DFT results

Compound, Space group, Functional, Remark, Result
La2Zr3Ge4, P2_1/c, r2SCAN, -, energy above the hull (EAH) 3 meV atom⁻¹; cohesion energy 5.43 eV/atom; D(EF) 0.61 per eV per atom; band value of the electronic specific heat coefficient 12.87 mJ/(mol K²); crystallographic density Dx 6.89 g/cm^3
Cs2Mo3As3, P-6m2, r2SCAN+rVV10, -, energy above the hull (EAH) 0.0 meV atom⁻¹; cohesion energy 4.03 eV/atom; D(EF) 0.35 per eV per atom; band value of the electronic specific heat coefficient 6.72 mJ/(mol K²); crystallographic density Dx 5.81 g/cm^3
La2NiAu3Ge4, P-4m2, r2SCAN, -, energy above the hull (EAH) 63 meV atom⁻¹; cohesion energy 4.45 eV/atom; D(EF) 0.45 per eV per atom; band value of the electronic specific heat coefficient 10.6 mJ/(mol K²); crystallographic density Dx 10.01 g/cm^3; formation energy with SOC -0.642 eV/atom
Ca3MgPd2Ag, Cmcm, "r2SCAN, quasi-harmonic to first order, at constant pressure, with the electrons' part, if any", -, Cp(300 K) from r2SCAN 173.6 J/(mol K)
amorphous Zr68Cu14P18 (at.%), -, r2SCAN, a learned potential made the glass, phonon contribution to the entropy at 300 K 4.15 k_B per atom; zero-point vibrational energy 31.2 meV atom⁻¹
CaAl2SiN4, I-42m, "r2SCAN, harmonic", -, "ratio of the frequencies just above and just below the lowest phonon gap in r2SCAN (1 for a gapless spectrum) 1.1; E_ZPE (r2SCAN) 91.6 meV atom⁻¹; S_vib(298 K, r2SCAN) 96.8 J/(mol K)"
IrRhPt10, I4/mmm, PBEsol+DMFT, -, coefficient of the T-linear term in the electronic heat capacity 50.33 mJ/(mol K²)
La2Rh4Sn3, Cmce, r2SCAN, -, energy above the hull (EAH) 1 meV atom⁻¹; cohesion energy 5.20 eV/atom; D(EF) 0.56 per eV per atom; band value of the electronic specific heat coefficient 11.88 mJ/(mol K²); crystallographic density Dx 9.35 g/cm^3; formation energy with SOC -0.817 eV/atom